{"formula": "VRu2Ge", "sg": "Fm-3m, cubic", "xc": "DFT (PBE)", "total magnetic moment [μB per formula unit]": 1.0}
{"formula": "BaCaSi", "sg": "Pnma", "xc": "r2SCAN+rVV10", "total magnetic moment [μB per formula unit]": 0.00}
{"formula": "NiCu3Al", "sg": "R3m", "xc": "MS1", "total magnetic moment per formula unit [μB]": 0.42}
{"formula": "UO2(O2)·4H2O", "sg": "C2/c, monoclinic", "xc": "r2SCAN+rVV10", "net magnetic moment [μB/formula unit]": 0.00}
{"formula": "Cr10SrO15", "sg": "Cmce, orthorhombic", "xc": "r2SCAN meta-GGA", "total spin moment per formula unit [μB]": 0.00}
{"formula": "La4Rh3Bi8", "sg": "P-4m2", "xc": "r2SCAN+rVV10", "net moment per formula unit [μB]": 0.87}
{"formula": "L10 PtCo", "sg": "P4/mmm, tetragonal", "xc": "r2SCAN meta-GGA", "magnetic moment [μB/formula unit]": 2.4}
{"formula": "V2Pd3Au3", "sg": "Fmmm", "xc": "DFT-LDA", "remark": "another spin order may be lower", "magnetic moment [μB/formula unit]": 5.18}
{"formula": "PdCo2Fe", "sg": "P4/mmm, tetragonal", "xc": "PBEsol+SOC", "total magnetic moment [μB per formula unit]": 6.42}
{"formula": "FeNiO2", "sg": "P3m1", "xc": "DFT (PBE)", "remark": "doubtful; another spin order may be lower", "magnetic moment [μB/formula unit]": 5.32}
{"formula": "KReCl6", "sg": "F-43m", "xc": "r2SCAN+rVV10", "magnetic moment per formula unit [μB]": 2.0}
{"formula": "FeCuO2", "sg": "P41212, tetragonal", "xc": "r2SCAN meta-GGA", "total spin moment [μB/formula unit]": 0.00}